Computed values

Measurements on NaAlO2 (orthorhombic, Pna21) find a density of 2.754 g/cm³. DFT (r2SCAN) gives NaAlO2 in I-42d a volumetric mass density of 2.79 g/cm^3.